Simulation summary

PCl3 (P63) was studied in LDA, where its softest optical mode frequency at q = 0 (negative if unstable) equals 59.59 cm^-1.

VS4Br (C2/c) was studied in r2SCAN+rVV10, where its magnetic moment equals 0.00 μ_B/atom.

Pb (Fm-3m) was studied in PBE, where its second-order elastic constant C33 equals 47.7 GPa, its second-order elastic constant C44 equals 16.8 GPa and its second-order elastic constant C66 equals 16.8 GPa. In experiments on Pb (Fm-3m), the C44 is 14.4 GPa (fcc, single crystal, 298 K).

Within HSE06, a (010)-oriented ordered In0.4Ga0.6As0.2Sb0.8 surface (Imm2) (8.8 Å thick film) is found to have a valence band maximum below the vacuum level of 4.83 eV.

Within HSE06 with spin–orbit coupling, p-type transport in MgCd2Se3 (Imm2) is found to have a 600 K Seebeck coefficient when doped to 1e+18 carriers per cubic centimeter of 635 uV/K, a 600 K Seebeck coefficient when doped to 1e+19 carriers per cubic centimeter of 438 uV/K, a 600 K Seebeck coefficient when doped to 1e+20 carriers per cubic centimeter of 249 uV/K and a 600 K Seebeck coefficient when doped to 1e+21 carriers per cubic centimeter of 102 uV/K.

Within r2SCAN+rVV10, PdIrTe4 (P2/m) is found to have a G-modulus of 30.8 GPa, an elastic modulus (E) of 79.0 GPa, a Poisson's ratio ν of 0.28, a density ρ of 9.12 g/cm3, a bulk modulus of 55.6 GPa and a universal anisotropy factor A_U of 1.0.

Within r2SCAN with HSE06 band edges, a Se antisite on the Cd site (SeCd) in ordered Cd0.2Zn0.8Se (I-4m2) (in the growth regime where the defect forms most readily) is found to have a formation energy for E_F in the middle of the band gap of 1.40 eV.

VO (R-3m) (starting from the C2/m structure) was studied in RPA@r2SCAN, where its total-energy difference E − E_R-3m equals -0.54 meV atom⁻¹.

Ag3Ga (Imm2) was studied in r²SCAN, where its stiffness matrix element C44 equals 15.7 GPa, its stiffness matrix element C55 equals 29.7 GPa and its stiffness matrix element C66 equals 32.2 GPa.

Within r2SCAN+rVV10, C14H16Cl2PtS2 (P-1) is found to have a SOC-corrected cohesive energy of 4.67 eV per atom.

Mg4AuGa3 (P4/mmm) was studied in r²SCAN, where its bulk modulus B equals 62 GPa.

Within r2SCAN+U, Ce2PuO4Se (P4/mmm) is found to have a calculated smallest direct band-gap energy E_g,dir of 0.25 eV and a calculated band gap in the presence of spin-orbit coupling of 0.12 eV.

MgPdGa (Pnma) was studied in r²SCAN, where its n(Pd 4d) per atom summed over filled states equals 9.4, its occupied Pd 4d band center relative to the Fermi level equals -3.55 eV, its n(Ga 4s) per atom summed over filled states equals 1.3, its occupied Ga 4s band center relative to the Fermi level equals -6.67 eV, its n(Ga 4p) per atom summed over filled states equals 2.6 and its occupied Ga 4p band center relative to the Fermi level equals -3.25 eV.

Within r²SCAN, YSc2Mg9 (R-3m) (remark: metallic, and in good metals electrons carry most of the heat) is found to have a K/G of 1.53, a longitudinal acoustic velocity of 6.05 km s⁻¹, a transverse acoustic velocity of 3.58 km s⁻¹, an average speed of sound of 3.96 km s⁻¹, a T_D of 409 K and a minimum lattice thermal conductivity of 0.88 W/m-K.

BiSO (I4/mmm) was studied in HLE17, where its m_e* equals 0.40 m_e.

Sc2Ru3Pt (R-3m) was studied in PBEsol+SOC, where its calculated bandgap energy equals 0.00 eV.

MnAuZn2 (Fm-3m) was studied in r²SCAN, where its Mn-3d N(E_F) per eV per Mn atom equals 0.41, its Au-5d N(E_F) per eV per Au atom equals 0.078 and its Zn-3d N(E_F) per eV per Zn atom equals 0.005.

Ba3MgMo2O9 (C2) was studied in r2SCAN+U, where its bulk modulus B equals 133 GPa.

Within r2SCAN+rVV10 with HSE06 band edges, P replacing S (PS) in CdS (P63mc) (2a (0, 0, 0.19)) is found to have a N_unpaired (q = +2) of 1, a N_unpaired (q = +1) of 0.00, a N_unpaired (q = 0) of 1 and a N_unpaired (q = -1) of 0.00.

La5Sn2Ge (Pbam) was studied in r²SCAN, where its enthalpy of formation equals -0.84 eV per atom.

Within r2SCAN with spin–orbit coupling, p-type transport in Ba2As6O11 (P1) (remark: The holes are so heavy that they may hop rather than move in bands, which the calculation assumes) is found to have a 300 K Seebeck coefficient when doped to 1e+18 carriers per cubic centimeter of 678 uV/K, a 300 K Seebeck coefficient when doped to 1e+19 carriers per cubic centimeter of 480 uV/K, a 300 K Seebeck coefficient when doped to 1e+20 carriers per cubic centimeter of 284 uV/K and a 300 K Seebeck coefficient when doped to 1e+21 carriers per cubic centimeter of 96 uV/K.

Within r2SCAN+rVV10, germanium-arsenic-selenium glass (22 at.% Ge, 47 at.% As and 31 at.% Se) (remark: a learned potential made the glass) is found to have a density ρ of 4.68 g/cm3.

Within r²SCAN, Ba2Zn5Ge (Cmcm) is found to have a n(Ba 5p) per atom summed over filled states of 6.0, an occupied Ba 5p band center relative to the Fermi level of -13.45 eV, a n(Zn 3d) per atom summed over filled states of 10, an occupied Zn 3d band center relative to the Fermi level of -7.33 eV, a n(Ge 4s) per atom summed over filled states of 1.8 and an occupied Ge 4s band center relative to the Fermi level of -7.90 eV.

AcPt2Si2 (P4/nmm) was studied in r²SCAN, where its Ac-6d N(E_F) per eV per Ac atom equals 0.68, its Ac-5f N(E_F) per eV per Ac atom equals 0.12, its Pt-5d N(E_F) per eV per Pt atom equals 0.32 and its Si-3p N(E_F) per eV per Si atom equals 0.41.